DFT results

When Co6HfGe4 [P-6m2] is calculated with HSE06, the cell volume (Z = 1) is 136.9 Å³.

We ran r²SCAN+rVV10 on tetragonal NbAlC [P4/nmm] and found that its unit-cell volume (Z = 2) is 78.05 Å³.

We ran PET-OMat-S (machine-learned potential) on AuTe2Cl [Cmcm, no. 63] and found that its volume of the conventional unit cell (Z = 4) is 453.6 Å³.

When tetragonal Ni<sub>4</sub>Se<sub>3</sub>O [I-42m] is calculated with r²SCAN+rVV10, the volume of the conventional unit cell is 247.9 Å³ and the number of atoms in the cell is 16.